DFT results

SevenNet-l3i5+D3(BJ) (machine-learned potential) predicts that Bi2CaO4 in #12 has a cell volume (14 atoms) of 240.2 Å³ and a volume per atom of 17.16 Å³.
GGA-PBEsol gives Pd2Si in P-62m a cell volume of 124.8 Å³ and a number of formula units Z of 3.
r²SCAN predicts that AlCu in #67 has a cell volume (Z = 8) of 210.5 Å³ and a volume per atom of 13.16 Å³.
r²SCAN gives CdBe4Te5 in I-4m2 a cell volume of 497.6 Å³ and a number of formula units Z of 2.